Computed values

Compound	Space group	Theory	Result
Na5MnZr2F15	Cmcm	r2SCAN+U	energy separation to the next valence band of the same spin 0.50 eV
PdAuBi3	Pm	r2SCAN+rVV10	crystallographic density Dx 12.15 g/cm³; decomposition energy ΔEd (compound minus competing phases) 44 meV per atom; cohesive energy (E_coh) 3.28 eV/atom; density of states at the Fermi level 0.42 per eV per atom
Sc2InGa4AlAs8	Pm	evGW@r2SCAN	theoretical bandgap 1.35 eV
Fr2NiVS4	Fddd	hybrid DFT (HSE06)	max abs(m) in Ni atomic spheres 0.93 Bohr magnetons